Compound & Symmetry & Method & Result \\
\hline
Al1 Cu1 Rh2 & P4/mmm & r2SCAN meta-GGA & cell volume V (4 atoms) 51.69 Å³ \\
InGaP2 & Cm & r²SCAN+rVV10 & cell volume V 544.4 Å³; number of formula units Z 6 \\
N3 Ta1 Y1 & P21/c & r2SCAN meta-GGA & cell volume V 253.8 Å³; number of formula units Z 4 \\
Ba2 Br1 H1 O1 & Cmme & r²SCAN+rVV10 & cell volume V 514.2 Å³; number of formula units Z 4 \\
B2 C6 F8 O6 Ru1 & I4/m & r²SCAN+rVV10 & cell volume V (Z = 2) 575.0 Å³ \\
Nd4GeSe3 & I4/mmm & r2SCAN meta-GGA & cell volume V 434.1 Å³; number of formula units Z 2 \\
Ag2CdGeS4 & Pna21 & r²SCAN+rVV10 & cell volume V 725.4 Å³; number of formula units Z 4 \\
Cd2 Mg2 Se1 Te3 & P3m1 & PET-OMat-S (machine-learned potential) & cell volume V 268.0 Å³; number of formula units Z 1 \\